Calculated properties

## SrN2O6(100) (Pa-3) on Cs2S(001) (Pnma), coincidence cell 2
r²SCAN+rVV10 with HSE06 band edges results
VBM of the film relative to the substrate: -4.35 eV
CBM of the film relative to the substrate: -1.79 eV

## TaPt8 [I4/mmm], -0.8% uniaxial strain along [100]
PBEsol results
remark: without LO-TO splitting
highest phonon wavenumber at q = 0 (without LO–TO splitting): 183 cm-1